First-principles data

Mg3ZnO4 (#221), point defect Zn_i by r2SCAN with HSE06 band edges (remark: further charges may be stable) => (2+/+) defect level above the top of the valence band 3.28 eV, (2+/+) defect level below the bottom of the conduction band 0.92 eV, (+/0) defect level above the top of the valence band 3.72 eV, (+/0) defect level below the bottom of the conduction band 0.48 eV
SnV4O12 (C2) by DFT (r2SCAN) (remark: without LO-TO splitting) => maximum zone-center phonon frequency (no LO-TO splitting) 1062 cm^-1
beta-MnTe2O5, at 300 kelvin by r2SCAN+U => median mean free path of heat-carrying phonons 19 nm, median v_g of heat-carrying phonons 2.0 km s⁻¹, median relaxation time τ of the heat carriers 9.1 ps
MgV2Ir3 (#123) by DFT (r2SCAN) => electronic density of states N(E_F) with SO coupling 0.58 per eV per atom, cohesive energy E_c including the spin-orbit interaction 5.56 eV/atom